Simulation summary

ordered Zn$_{0.25}$Hg$_{0.75}$S [R3m, no. 160]; evGW0@r2SCAN; theoretical smallest direct gap 0.678 eV
corundum-type In$_{2}$S$_{3}$, shear strain of +4.5% between the [0001] and [1$\bar{1}$00] directions; DD-r2SCANH; theoretical smallest direct gap 2.018 eV [lab value: unstrained In2S3 (β, I41/amd): smallest direct gap 2.03 eV (300 K, optical)]